Simulation summary

Within r²SCAN, Ca2MgAg4Zn3 in P-4m2 is found to have a CIE 1976 lightness of 93, a CIELAB a* of 0.00, a CIE 1976 b* coordinate of 2 and a chroma (C*ab) of 2.
B1 Co1 Mn1 in Fmmm was studied in r²SCAN, where its CIE 1976 lightness equals 77, its CIELAB a* equals 2, its CIE 1976 b* coordinate equals -2 and its chroma (C*ab) equals 3.
Within r²SCAN, Ti2Ni-type Mg2Pd is found to have a CIE 1976 lightness of 85, a CIELAB a* of 2 and a chroma (C*ab) of 8.
Within r²SCAN, As4 Cu2 Si1 Sn1 in I-4 is found to have a CIE 1976 lightness of 59, a CIELAB a* of 6, a CIE 1976 b* coordinate of -6 and a chroma (C*ab) of 8.
Within r²SCAN, Sr2PdAu3Ga4 in P-4m2 is found to have a CIE 1976 lightness of 87, a CIELAB a* of -3, a CIE 1976 b* coordinate of 7 and a chroma (C*ab) of 8.
Within r²SCAN, Ge2 Ni1 Tm1 in Cmcm is found to have a CIE 1976 lightness of 75, a CIELAB a* of 0.00, a CIE 1976 b* coordinate of 0.00 and a chroma (C*ab) of 0.00.
Within r²SCAN, LaPtIn2 in Cmcm is found to have a CIE 1976 lightness of 76, a CIELAB a* of 2, a CIE 1976 b* coordinate of 9 and a chroma (C*ab) of 9.
GaMo3Te3 in P63/m was studied in r2SCAN+rVV10, where its CIE 1976 lightness equals 76, its CIELAB a* equals 1, its CIE 1976 b* coordinate equals -1 and its chroma (C*ab) equals 1.
Within r²SCAN, Cu6 Ge1 Sn1 in P-6m2 is found to have a CIE 1976 lightness of 86, a CIELAB a* of -4, a CIE 1976 b* coordinate of 14 and a chroma (C*ab) of 14.
TiSeS in R3m was studied in r2SCAN+rVV10, where its CIE 1976 lightness equals 67, its CIELAB a* equals 12, its CIE 1976 b* coordinate equals 15 and its chroma (C*ab) equals 19.
Within r²SCAN, As23 Cu44 Sr7 in Fm-3m is found to have a CIE 1976 lightness of 71, a CIELAB a* of 0.00, a CIE 1976 b* coordinate of -4 and a chroma (C*ab) of 4.
Within r²SCAN, Al3 V5 in I4/mmm is found to have a CIE 1976 lightness of 79, a CIELAB a* of 0.00, a CIE 1976 b* coordinate of -1 and a chroma (C*ab) of 1.
SrZn6Ga4 in P-6m2 was studied in r²SCAN, where its CIE 1976 lightness equals 89, its CIELAB a* equals -1, its CIE 1976 b* coordinate equals -2 and its chroma (C*ab) equals 2.
Within r2SCAN+rVV10, Ba2Sn3Bi4 in P-1 is found to have a CIE 1976 lightness of 76, a CIELAB a* of 1, a CIE 1976 b* coordinate of 0.00 and a chroma (C*ab) of 1.
Within r²SCAN, Ga3 Pt2 Zn1 in Pmc21 is found to have a CIE 1976 lightness of 78, a CIELAB a* of -1, a CIE 1976 b* coordinate of 0.00 and a chroma (C*ab) of 1.
Within r²SCAN, Ga3 Hf3 Ni1 Rh2 in P-62m is found to have a CIE 1976 lightness of 76, a CIELAB a* of 3, a CIE 1976 b* coordinate of -2 and a chroma (C*ab) of 3.
Within r²SCAN, In7 Te1 in Fm-3m is found to have a CIE 1976 lightness of 90, a CIELAB a* of 0.00, a CIE 1976 b* coordinate of -1 and a chroma (C*ab) of 1.
Fe4 Rh1 V1 in F-43m was studied in r²SCAN, where its CIE 1976 lightness equals 81, its CIELAB a* equals -2, its CIE 1976 b* coordinate equals 4 and its chroma (C*ab) equals 4.
Within r²SCAN, Ca3 Ni4 Zn4 in I-43m is found to have a CIE 1976 lightness of 80, a CIELAB a* of -3, a CIE 1976 b* coordinate of 9 and a chroma (C*ab) of 10.
Ir8 La3 Sr1 in R3m was studied in r²SCAN, where its CIE 1976 lightness equals 86, its CIELAB a* equals 0.00, its CIE 1976 b* coordinate equals 11 and its chroma (C*ab) equals 11.
Within r²SCAN, O1 Y1 in Fddd is found to have a CIE 1976 lightness of 64, a CIELAB a* of 7, a CIE 1976 b* coordinate of 25 and a chroma (C*ab) of 26.
Sr3Pd2Zn4 in C2/m was studied in r²SCAN, where its CIE 1976 lightness equals 83, its CIELAB a* equals -3, its CIE 1976 b* coordinate equals 6 and its chroma (C*ab) equals 6.
Within r²SCAN, Au2 Mg1 Zn1 in P4/mmm is found to have a CIE 1976 lightness of 91, a CIELAB a* of 0.00, a CIE 1976 b* coordinate of -3 and a chroma (C*ab) of 3.
Within r²SCAN, Ga2 Pd3 Y3 in Cmcm is found to have a CIE 1976 lightness of 83, a CIELAB a* of -3, a CIE 1976 b* coordinate of 22 and a chroma (C*ab) of 22.